Calculated properties

CdSnSb2 (I-42d) by r2SCAN+rVV10 -> energy of the α-NaFeO₂-type polymorph relative to this structure 83 meV atom⁻¹